DFT results

ordered Ta0.5Nb0.5As0.5P0.5 (No. 44), (0 1 0) slab, 5.1 Å thick / PBEsol / surface energy 2.9 J/m²